Within DFT (r2SCAN), Hg3Zn3SeS3Te2 (Cm) is found to have an avg. distance from Se to its 4 NNs of 2.623 Å and an avg. distance from S to its 4 NNs of 2.505 Å.
Zn₂Cu₄Si₂Se₅S₃ (P1) was studied in hybrid DFT (HSE06), where its avg. distance from Se to its 4 NNs equals 2.416 Å.